First-principles data

Crystal, Space group, Theory, Remark, Result
monoclinic Ag₂Te₆TiV₂, "C2/m, No. 12", r²SCAN+rVV10, -, nearest-neighbour V–Te distance 2.71 angstrom; nearest-neighbour Ti–Te distance 2.76 angstrom; nearest-neighbour Ag–Te distance 2.92 angstrom
trigonal HfPtSe₆Sn, "P312, No. 149", vdW-DF-cx, doubtful: it includes the strain energy of another functional's geometry, ΔH_f -0.6 eV per atom
orthorhombic BNi₂Pt, "Cmcm, No. 63", DFT (r2SCAN), -, K_0 245 GPa
monoclinic O₈ScTe₂V, "P2₁/c, No. 14", r²SCAN+rVV10, -, exfoliation energy 35.1 meV Å⁻²; layer exfoliation energy (ΔE_exf) 66 meV/atom; depth of the monolayer valence band maximum below the vacuum level 7.60 eV